BaCu4P2 (space group No. 166), biaxial ε∥ = -3%, (0001) plane | r²SCAN | strain along the (0001) plane normal 2.213 %